First-principles data

We ran DFT-r2SCAN on CeHgN2 in R-3m and found that its formation energy from the elements is -0.70 eV atom⁻¹.
When Cs2PdCl4 in C2/m is calculated with HSEsol, the formation energy from the elements is -1.57 eV atom⁻¹.
We ran DFT-PBE on Al2PAs in R-3m and found that its formation energy from the elements is -0.28 eV atom⁻¹.
When ZrMnSr2O6 in R-3 is calculated with DFT-r2SCAN, the formation energy from the elements is -3.11 eV atom⁻¹.